r2SCAN gives Ga2Mg3Sr [Immm, no. 71] a smallest gallium–gallium separation d_min of 2.53 Å, a shortest Mg–Ga bond length of 2.74 Å and a shortest Sr–Ga bond length of 3.29 Å.
r2SCAN gives IrRhCoTa [Pmmm, no. 47] a shortest Co–Ir bond length of 2.68 Å and a shortest Ta–Rh bond length of 2.68 Å.